PET-OMat-S (machine-learned potential) gives ZrPt2Ag (space group P4/mmm) a unit cell volume (4 atoms) of 70.08 Å³.